Task: estimate the r2SCAN result for barium bismuth tantalum oxide (BaBi₂Ta₂O₉) (space group #36).
Answer: volume of the conventional unit cell 799.1 Å³ and number of formula units Z 4

Task: estimate the PBEsol result for tin mercury sulfide (SnHg₅S₆) (space group #10).
Answer: volume of the conventional unit cell (12 atoms) 248.6 Å³

Q: What does r2SCAN give for indium gallium nitride (InGaN₂) (space group #164)?
A: The volume of the conventional unit cell is 104.6 Å³ and the number of formula units Z is 2.

Q: What does r2SCAN give for AgAu3SnSb (space group Pmm2)?
A: The volume of the conventional unit cell is 123.7 Å³ and the number of atoms in the cell is 6.

Task: estimate the HSE12s result for Co6ZnGaSn4 (space group P6/mmm) (remark: doubtful).
Answer: volume of the conventional unit cell (Z = 1) 224.1 Å³

Q: What does r2SCAN give for Mg₄MnRh₅ intermetallic (space group #123)?
A: The volume of the conventional unit cell (10 atoms) is 145.5 Å³ and the volume per atom is 14.55 Å³.

Task: estimate the HSE06+D3(BJ) result for VMoSSe₃ (space group #156).
Answer: volume of the conventional unit cell (Z = 1) 109.1 Å³ and volume per atom 18.18 Å³

Task: estimate the rVV10 result for NpO₂F₂ (space group #166).
Answer: volume of the conventional unit cell (hexagonal axes, 15 atoms) 231.0 Å³ and volume per atom 15.40 Å³

Task: estimate the MACE-MPA-0 (machine-learned potential) result for cubic SrHfO₃ (space group #221).
Answer: volume of the conventional unit cell (Z = 1) 70.99 Å³

Task: estimate the r2SCAN result for LiNiGe (space group F-43m).
Answer: volume of the conventional unit cell (Z = 4) 170.6 Å³ and volume per atom 14.22 Å³

Task: estimate the r²SCAN+rVV10 result for barium lead sulfide (BaPbS₂) (space group #166).
Answer: volume of the conventional unit cell (hexagonal axes, Z = 3) 352.4 Å³

Q: What does SevenNet-l3i5 (machine-learned potential) give for MgZnGeO₄ (space group #74)?
A: The volume of the conventional unit cell is 296.9 Å³ and the number of formula units Z is 4.

Task: estimate the r2SCAN result for ScRhPt2 (space group P4/mmm).
Answer: volume of the conventional unit cell 61.56 Å³ and number of atoms in the cell 4

Q: What does r2SCAN give for cesium titanium oxide (CsTiO₂) (space group #227)?
A: The volume of the conventional unit cell is 664.0 Å³ and the number of atoms in the cell is 32.

Q: What does PBEsol give for CaAuAs (space group F-43m)?
A: The volume of the conventional unit cell is 273.1 Å³ and the number of atoms in the cell is 12.

Task: estimate the PET-OMat-S (machine-learned potential) result for tantalum niobium tungsten carbide (Ta₃Nb₂WC₆) (space group #189).
Answer: volume of the conventional unit cell (12 atoms) 137.5 Å³